Calculated properties

Calculations on Ba3CdTe2O9 [P-3m1] with DFT-r2SCAN yield an interband ε2 (0.5 eV) of 11, an interband ε2 (0.75 eV) of 11, an interband ε2 (1 eV) of 12, an interband ε2 (1.25 eV) of 9.0, an interband ε2 (1.5 eV) of 3.3 and an interband ε2 (2 eV) of 1.4.
Calculations on Ba₂Ca intermetallic [R3̄m, rhombohedral] with DFT-r2SCAN yield an interband ε2 (3 eV) of 2.9 and an interband ε2 (5 eV) of 2.0.
Calculations on CaCu2Zn2 [I4/mmm] with DFT-r2SCAN yield an interband ε2 (3 eV) of 4.8 and an interband ε2 (5 eV) of 3.8.
Calculations on Mg₃In₅ intermetallic [I4/mmm, tetragonal] with DFT-r2SCAN yield an interband ε2 (3 eV) of 5.3 and an interband ε2 (5 eV) of 1.0.